{"compound": "KTlAg2S2", "space_group": "P4/nmm", "method": "an optimally tuned hybrid with spin-orbit coupling", "calculated band gap [eV]": 1.3}